CdHfO<sub>3</sub> [R-3] was studied in DFT (r2SCAN), where its G equals 51 GPa and its E-modulus equals 138 GPa.
Within r2SCAN+rVV10, MgSb [Pbca] is found to have a G of 22.6 GPa, an E-modulus of 58.1 GPa, a transverse contraction ratio of 0.29, a mass density of 4.52 g cm⁻³, a bulk modulus of 45.3 GPa and an A^U of 0.51.
Within r2SCAN+U, ZnV<sub>2</sub>O<sub>4</sub> [P1] is found to have a G of 66.6 GPa, an E-modulus of 179 GPa, a transverse contraction ratio of 0.34, a mass density of 5.13 g cm⁻³, a bulk modulus of 190 GPa and an A^U of 0.30. In experiments on ZnV2O4 (Fd-3m), the density is 5100 kg/m³.
Within DFT (r2SCAN), Ba<sub>2</sub>AsF<sub>7</sub> [C2/c] is found to have a G of 16.1 GPa, an E-modulus of 37.7 GPa, a transverse contraction ratio of 0.17, a mass density of 4.76 g cm⁻³, a bulk modulus of 17.8 GPa and an A^U of 0.95.